Computed values

With CHGNet 0.3.0 (machine-learned potential), we obtain for AlB3P4 [Cm] a unit-cell volume of 218.5 Å³ and a number of formula units Z of 2.
Calculations on MgVO2 [R-3m] with HSE06 yield a unit-cell volume (hexagonal axes) of 114.8 Å³ and a number of atoms in the cell of 12.
With MACE-MPA-0 (machine-learned potential), we obtain for Hf2O2STe [No. 4] a unit-cell volume (12 atoms) of 201.2 Å³.
With r2SCAN, we obtain for LuOs2Si2 [No. 139] a unit-cell volume of 162.8 Å³ and a number of atoms in the cell of 10.
Calculations on defect chalcopyrite ZnIn2Te4 with r2SCAN yield a unit-cell volume (Z = 2) of 480.8 Å³.
With PBEsol, we obtain for CrCo2GaC [P4/mmm] a unit-cell volume of 52.66 Å³ and a number of formula units Z of 1.
Calculations on Fr2NbSCl5 [I4mm] with r2SCAN+rVV10 yield a unit-cell volume of 558.7 Å³, a number of formula units Z of 2 and a volume per atom of 31.04 Å³.
Calculations on Ti4PdPt [No. 123] with r2SCAN yield a unit-cell volume (Z = 1) of 95.34 Å³.
Calculations on K3Ho2ScO6 [No. 12] with r2SCAN yield a unit-cell volume of 361.2 Å³ and a number of atoms in the cell of 24.
With PET-MAD-S 1.6 (machine-learned potential), we obtain for NbVB4 [No. 71] a unit-cell volume of 102.8 Å³ and a number of atoms in the cell of 12.
With r2SCAN+D4, we obtain for Ba2PoTe [No. 123] a unit-cell volume (Z = 1) of 179.6 Å³.
With LDA, we obtain for GaNbO4 [No. 115] a unit-cell volume (Z = 1) of 59.36 Å³ and a volume per atom of 9.893 Å³.
With CHGNet 0.3.0 (machine-learned potential), we obtain for cubic BAs a unit-cell volume (Z = 4) of 113.8 Å³.
With PBEsol, we obtain for Lu3InN4 [No. 15] a unit-cell volume of 415.1 Å³, a number of atoms in the cell of 32 and a volume per atom of 12.97 Å³.
With PBE, we obtain for Pr2Cr3Fe12Sn2 [No. 166] a unit-cell volume (hexagonal axes) of 848.7 Å³, a number of atoms in the cell of 57 and a volume per atom of 14.89 Å³.
With r2SCAN, we obtain for BeCd2HgSe4 [No. 25] a unit-cell volume of 204.7 Å³ and a number of formula units Z of 1.
With MACE-MPA-0 (machine-learned potential), we obtain for Hf3Zr2CN4 [R3m] a unit-cell volume (hexagonal axes) of 360.5 Å³, a number of atoms in the cell of 30 and a volume per atom of 12.02 Å³.
With r2SCAN, we obtain for Ga4Se3 [Pnnm] a unit-cell volume of 653.8 Å³, a number of formula units Z of 4 and a volume per atom of 23.35 Å³.
With r2SCAN+rVV10, we obtain for zinc blende HgTe a unit-cell volume of 278.3 Å³ and a number of atoms in the cell of 8.
Calculations on BaZnGeO4 [P63] with HSE06 yield a unit-cell volume of 672.0 Å³ and a number of atoms in the cell of 42.
With r2SCAN, we obtain for TiGe [No. 194] a unit-cell volume of 71.54 Å³, a number of atoms in the cell of 4 and a volume per atom of 17.88 Å³.
Calculations on CsCdH3 [No. 221] with r2SCAN yield a unit-cell volume of 79.35 Å³ and a number of atoms in the cell of 5.
With PBEsol, we obtain for TiHf [No. 25] a unit-cell volume of 114.5 Å³ and a number of formula units Z of 3.
Calculations on rock salt ZrN with vdW-DF-cx yield a unit-cell volume of 95.50 Å³, a number of atoms in the cell of 8 and a volume per atom of 11.94 Å³.
Calculations on Pb2ZnSeF4 [No. 44] with r2SCAN yield a unit-cell volume of 1508 Å³ and a number of formula units Z of 10.
Calculations on MgAu2F8 [No. 97] with HSE06 yield a unit-cell volume (22 atoms) of 300.7 Å³ and a volume per atom of 13.67 Å³.
With PBEsol, we obtain for MgCu2SiSSe3 [No. 8] a unit-cell volume (16 atoms) of 330.7 Å³ and a volume per atom of 20.67 Å³.
With MACE-MPA-0 (machine-learned potential), we obtain for Ruddlesden–Popper antiperovskite Li7O2Br3 a unit-cell volume of 347.2 Å³ and a number of formula units Z of 2.
Calculations on CoNi4Al5 [Cmmm] with MACE-MPA-0 (machine-learned potential) yield a unit-cell volume of 238.6 Å³, a number of atoms in the cell of 20 and a volume per atom of 11.93 Å³.
Calculations on Na2Ta3Se9 [No. 44] with r2SCAN yield a unit-cell volume (Z = 2) of 732.8 Å³.
Calculations on NiInF6 [No. 5] with r2SCAN+U yield a unit-cell volume (Z = 2) of 192.2 Å³.
Calculations on TaPtTl [No. 216] with r2SCAN yield a unit-cell volume of 247.0 Å³ and a number of atoms in the cell of 12.